Simulation summary

Ni4Zr2HfSb4 (I-42m) by r²SCAN (remark: signs depend on the cell's orientation) → piezoelectric strain coefficient (d14) 0.0 pC/N, piezoelectric strain coefficient (d36) 0.4 pC/N
Y2GeP (Cmcm) by r²SCAN → bulk modulus 86 GPa
Fe2Ni2BaN4 (P-1) by r²SCAN → formation energy -0.23 eV per atom
YbCsBr3 (Pm-3m) by r2SCAN+rVV10 → shear modulus 14.6 GPa, Young's modulus 36.8 GPa, Poisson ratio 0.26, density 5.02 g/cm³, hydrostatic bulk modulus 25.5 GPa, universal anisotropy index 1.3
CdK5F8 (I-4) by r²SCAN → formation energy -2.62 eV per atom
Ni4Cu4Fe (I4/mmm) by PET-OMat-S (machine-learned potential) → bulk modulus 173 GPa
SnRbIO6 (P6322), 600 K by r²SCAN → median speed (heat carriers along the best direction) 2.2 km/s, median lifetime (heat carriers along the best direction) 4.0 ps
L12 CrPt3 (Pm-3m), +0.75% biaxial strain in the (110) plane by MS2 → density of states within about 0.2 eV of the Fermi level 0.991 states/eV per atom, mean Fermi velocity 3.099 10⁵ m/s, spin polarisation near the Fermi level 45.10 %, largest spin moment on one atom 2.800 μB, energy relative to the unstrained cell 1.083 meV/atom, mean in-plane stress, positive in tension 2.288 GPa; vs observed: unstrained CrPt3 (Pm-3m): ordered moment = 2.22 μB (for Cr, 300 K, ordered alloy)
C4H7K3O12P2 (P-1) by r2SCAN+rVV10 → energy above hull 116 meV/atom, cohesive energy 4.75 eV/atom, density 2.12 g/cm³
Mn2AlC (P63/mmc), j: 0.95, double counting: fixed, bands: r2scan, kelvin: 600 by r2SCAN+DMFT at 600 K with J = 0.95 eV and a fixed double counting → magnetic ions' share of the states at the poorer edge of the gap by DMFT, taken as 0 if there is no gap or a wide band sets it 0.00 %
Zn4Ir2Ca (101) surface (I4/mmm), thickness t = 12.3 Å by LDA → work function 4.20 eV
KPdPuS3 (Cmcm) by r²SCAN → mean Bader charge (K) 0.84 e, mean Bader charge (Pd) 0.15 e, mean Bader charge (Pu) 1.86 e, mean Bader charge (S) -0.95 e